Computed values

Sr2GeS4 (space group P21/m) | HSE06 | volume of the unit cell: 356.7 Å³ | number of formula units Z: 2